First-principles data

Co8TiS8 in Fm-3m, No. 225 was studied in PBEsol, where its largest site-resolved magnetic moment equals 0.56 μ_B, its spontaneous magnetization equals 0.00 T, its magnitude of the spin polarisation P at the Fermi energy equals 0.0 % and its energy of the lowest non-ferromagnetic order relative to the ferromagnetic state equals -17 meV per magnetic atom.

Within r²SCAN+U+rVV10, tungsten tetrachloride in P-1, No. 2 (remark: the magnetic order is undecided) is found to have a spontaneous magnetization of 0.19 T and an energy of the lowest non-ferromagnetic order relative to the ferromagnetic state of 1 meV per magnetic atom.

Within r2SCAN, Na2ZnGaH2 in R3m, No. 160 is found to have a net spin moment of 0.00 Bohr magnetons per atom.

Within HSE06+D3, AuCOCl in Cmcm, No. 63 is found to have an E_form of -0.41 eV per atom.

Within PBEsol on HSE06 bands + SOC, AlBAs2 in P3m1, No. 156 is found to have an isotropically averaged electron mobility μe at 300 K of 479.7 cm² V⁻¹ s⁻¹, an electron mobility in the ab plane at 300 K of 415.1 cm² V⁻¹ s⁻¹, an electron mobility parallel to c at 300 K of 608.8 cm² V⁻¹ s⁻¹, a p-type carrier mobility at 300 K (orientational average) of 552.9 cm² V⁻¹ s⁻¹, a μh in the basal plane at 300 K of 691.2 cm² V⁻¹ s⁻¹ and a hole drift mobility μp (∥ c, T = 300 K) of 276.2 cm² V⁻¹ s⁻¹.

mercury(II) arsenate in P2_1/c, No. 14 was studied in r²SCAN+rVV10, where its maximum n⁷p²/(ρv) for Brillouin scattering equals 202.1 10⁻⁹ m² s/kg, its pressure coefficient of the mean refractive index equals 8.57 10⁻³ per GPa, its highest photoelastic stress coefficient equals 17.9 per TPa and its highest AO figure of merit for longitudinal acoustic waves equals 11.3 10⁻¹⁵ s³/kg.

L12 LaPd3 in Pm-3m, No. 221 was studied in PET-OMAD-S (machine-learned potential), where its E_form equals -0.68 eV per atom.

Within PBEsol, a sheet of TiVS4 is found to have a net spin moment of 0.12 Bohr magnetons per atom.

zinc-blende ZnSe in F-43m (-0.8% uniaxial strain along [001]) was studied in HSE06@PBE, where its calculated energy band gap equals 2.37 eV. As measured, unstrained ZnSe (F-43m) has a band gap of 2.58 eV (298 K).

Within r2SCAN, NaCuFe2Se3S in Cm, No. 8 is found to have a ρ of 4.05 g cm⁻³, an energy relative to competing phases of 30 meV/atom and an E_coh of 3.70 eV per atom.

Within PBEsol, quasi-harmonic to first order, VRh2Al2 in P4mm, No. 99 is found to have a direction-averaged linear CTE at 300 K from PBEsol of 8.6 ×10⁻⁶ K⁻¹, a PBEsol mean coefficient of linear thermal expansion (CLTE) between 300 and 1000 K of 9.5 ×10⁻⁶ K⁻¹, a mode-averaged Grüneisen parameter at 300 K calculated with the PBEsol functional of 1.86 and an isochoric thermal pressure coefficient at 300 K calculated with the PBEsol functional of 5.28 MPa/K.

CsCeCuS3 in Cmcm, No. 63 was studied in HSE06, where its calculated minimum direct band gap equals 1.89 eV.

Mn2VO6 in Pbcn, No. 60 was studied in r²SCAN+U, where its largest site-resolved magnetic moment equals 3.03 μ_B, its spontaneous magnetization equals 0.95 T, its magnitude of the spin polarisation P at the Fermi energy equals 100 % and its energy of the lowest non-ferromagnetic order relative to the ferromagnetic state equals 24 meV per magnetic atom.

ordered Al0.5In0.5N in Cm, No. 8 was studied in r2SCAN, where its static k value equals 10.2.

Within r2SCAN, Ca5MgPb3 in P6_3/mcm, No. 193 is found to have an E_form of -0.59 eV per atom.

TlBa2Nb3O10 in P4/mmm, No. 123 was studied in DD-r²SCANH with spin-orbit coupling, where its calculated energy band gap equals 3.52 eV.

Within Boltzmann equation in r²SCAN, La2AgSBr5 in Pm, No. 6 (temperature: 300) is found to have an average lattice thermal conductivity at 300 K (r2SCAN) of 0.70 W/(m K), a κ_lat along the lowest-conductivity axis (T = 300 K, BTE, r²SCAN) of 0.58 W/(m K), a max/min LTC anisotropy at 300 K (DFT-r2SCAN + BTE) of 1.47, an average frequency-normalised phonon linewidth at 300 K (Boltzmann transport, r2SCAN) of 7.2 % and an off-diagonal share of the lattice thermal conductivity at 300 K from r2SCAN Boltzmann transport of 31 %.

Within PET-OMAD-S (machine-learned potential), LuBSe3 in R-3c, No. 167 is found to have a bulk modulus of 57 GPa.

Na5AuSb2 in R-3m, No. 166 was studied in r2SCAN, where its V/N equals 27.3 Å³/atom.

TiNiAs in P-62m was studied in r²SCAN+rVV10, where its ρ equals 7.40 g cm⁻³, its energy relative to competing phases equals 23 meV/atom, its E_coh equals 5.12 eV per atom and its density of states at the Fermi level equals 0.18 per eV per atom.

Within r2SCAN, MnCu in P4/mmm is found to have a largest site-resolved magnetic moment of 3.81 μ_B, a spontaneous magnetization of 0.00 T, a magnitude of the spin polarisation P at the Fermi energy of 0.0 % and an energy of the lowest non-ferromagnetic order relative to the ferromagnetic state of -90.5 meV per magnetic atom.

Within r2SCAN, Ag2CdO4 in Pbcm is found to have an E_form of -0.44 eV per atom.

Within PET-OMat-S (machine-learned potential), TiTaCu2 in P4/mmm, No. 123 is found to have a lowest Γ-point phonon frequency excluding acoustic modes (imaginary reported as negative) of 120.9 cm⁻¹.

PrBeAl2 in Cmcm, No. 63 was studied in r2SCAN, where its bulk modulus equals 74 GPa.

Mo2TaWN2 in P4mm, No. 99 was studied in PBEsol, where its lowest Γ-point phonon frequency excluding acoustic modes (imaginary reported as negative) equals 96.22 cm⁻¹.

ZnTe:Li ([Li] = 10^18.02 cm⁻³, growth temperature 550 °C, anion share 1) was studied in VASP (PBEsol) (remark: in holes, at the solubility limit), where its doping limit in cm⁻³ (log10) equals 19.94.

MnAu4 in I4/m, No. 87 was studied in r2SCAN, where its bulk modulus equals 142 GPa.

PdPtNi2Ge2Si2 in Pm, No. 6 was studied in PBE (remark: doubtful: it includes the strain energy of another functional's geometry), where its enthalpy of mixing ΔH_mix from the Pmn21 end members PdNiGeSi and PtNiGeSi equals -0.190 meV/atom.

Within PBEsol+DMFT at 1200 K with a fixed double counting, Fe7Ge in Im-3m, No. 229 (double counting: fixed, kelvin: 1200) is found to have a relative DMFT spectral weight of the magnetic ions at the poorer gap edge (taken as 0 for no gap or a gap set by a wide band) of 0.0 %.

Tl2IBr in Fm-3m was studied in HSE06+D3, where its calculated minimum direct band gap equals 2.28 eV, its ρ equals 7.73 g cm⁻³ and its energy relative to competing phases equals 16 meV/atom.

Within r2SCAN, W4Co3 in P6/mmm is found to have an E_form of 0.15 eV per atom.

RbI2Br in Pnma, No. 62 was studied in r²SCAN+rVV10, where its ρ equals 4.45 g cm⁻³, its energy relative to competing phases equals -9 meV/atom and its E_coh equals 2.31 eV per atom.